First-principles data

r2SCAN+rVV10 run on Ba6P2NS (space group P2_1/c, No. 14) finished: net magnetization = 0.035 T, spin polarization P at the Fermi energy = 89 %
r2SCAN+U run on Ni3(P2O7)2 (space group P2_1/c, No. 14) finished: net magnetization = 0.20 T, spin polarization P at the Fermi energy = 100 %
r²SCAN run on Ca2NiRhGe2 (space group P-4m2, No. 115) finished: net magnetization = 0.086 T, spin polarization P at the Fermi energy = 12 %
r²SCAN run on Ce3Os (space group Pnma, No. 62) finished: net magnetization = 0.36 T, spin polarization P at the Fermi energy = 49 %
r2SCAN+U run on ZnMn2O6 (space group P-31m, No. 162) finished: net magnetization = 0.53 T, spin polarization P at the Fermi energy = 100 %
r²SCAN run on Sc4ZnGeC2 (space group P-6m2, No. 187) finished: net magnetization = 0.098 T, spin polarization P at the Fermi energy = -1 %
r2SCAN+U run on K4MnO4 (space group P-1) finished: net magnetization = 0.21 T
r²SCAN run on TaNi14Ga (space group P4/mmm, No. 123) finished: net magnetization = 0.43 T, spin polarization P at the Fermi energy = -75 %
r²SCAN run on FeCo7 (space group R-3m, No. 166) finished: net magnetization = 2.14 T, spin polarization P at the Fermi energy = -70 %
r²SCAN run on Sc2ZrCo3 (space group P-3m1) finished: net magnetization = 0.17 T, spin polarization P at the Fermi energy = 47 %
r2SCAN+rVV10 run on La8PtAs3Te4 (space group R-3m, No. 166) finished: net magnetization = 0.049 T, spin polarization P at the Fermi energy = -32 %
r²SCAN run on Zr2V3Mo (space group R-3m, No. 166) finished: net magnetization = 0.038 T, spin polarization P at the Fermi energy = 2 %
r2SCAN+rVV10 run on C14H28MnN2O12S2 (space group P-1, No. 2) finished: net magnetization = 0.11 T
r2SCAN+U run on Ni5Ti(PO4)6 (space group R3, No. 146) finished: net magnetization = 0.055 T, spin polarization P at the Fermi energy = -100 %
r²SCAN run on Mn2Pt9As (space group P4/mmm, No. 123) finished: net magnetization = 0.65 T, spin polarization P at the Fermi energy = 12 %
r2SCAN+rVV10 run on PuSnOSe2 (space group P4/nmm, No. 129) finished: net magnetization = 0.48 T, spin polarization P at the Fermi energy = 63 %
r²SCAN run on Ni5Rh2Ir (space group I4/mmm, No. 139) finished: net magnetization = 0.77 T, spin polarization P at the Fermi energy = -48 %
r²SCAN run on potassium ytterbium tungstate (space group C2/c, No. 15) finished: net magnetization = 0.075 T
r²SCAN run on EuCo8P5 (space group Pmmn) finished: net magnetization = 0.80 T, spin polarization P at the Fermi energy = 35 %
r²SCAN run on La4PtGa (space group P21/m) finished: net magnetization = 0.035 T, spin polarization P at the Fermi energy = 1 %
r²SCAN run on Ni6InBi (space group P4/mmm, No. 123) finished: net magnetization = 0.034 T, spin polarization P at the Fermi energy = -52 %
r²SCAN run on Fe3Co5 (space group Amm2, No. 38) finished: net magnetization = 2.33 T, spin polarization P at the Fermi energy = -60 %
r²SCAN run on Sr2PuRuO6 (space group P21/c) finished: net magnetization = 0.17 T, spin polarization P at the Fermi energy = 100 %
r²SCAN run on SrPb2NpO6 (space group R3, No. 146) finished: net magnetization = 0.070 T
r²SCAN run on Ba2InGe (space group Amm2, No. 38) finished: net magnetization = 0.042 T, spin polarization P at the Fermi energy = -40 %
r2SCAN+U+rVV10 run on Tl2MnI2Br4 (space group C2/m, No. 12) finished: net magnetization = 0.12 T
r²SCAN run on NbMn2Al5 (space group I4/mmm, No. 139) finished: net magnetization = 0.48 T, spin polarization P at the Fermi energy = -35 %
r²SCAN run on CrIr3 (space group Pm-3m) finished: net magnetization = 0.28 T, absolute DOS spin polarization at EF = 46 %, energetic preference for ferromagnetism over the lowest-lying alternative ordering = 97 meV per magnetic atom
r²SCAN run on Cu2CoTi3S8 (space group R-3m, No. 166) finished: net magnetization = 0.044 T, spin polarization P at the Fermi energy = 78 %
r2SCAN+U run on KLaFeAmO6 (space group F-43m, No. 216) finished: net magnetization = 0.78 T
r²SCAN run on Co2Ni4Pt3 (space group C2/m, No. 12) finished: net magnetization = 0.87 T, spin polarization P at the Fermi energy = -69 %
r2SCAN+U run on Ti3VSb2(PO4)6 (space group R3) finished: net magnetization = 0.024 T